Computed values

Compound, Space group, Theory, Asymmetry parameter of the electric field gradient at Hf, EFG tensor eigenvalue V_zz for Zr [×10²¹ V/m²], Asymmetry parameter of the electric field gradient at Zr
Al2 Fe2 Hf1 Ir2 Zr1, "P-4m2, No. 115", r2SCAN, 0.00, 0.043, 0.00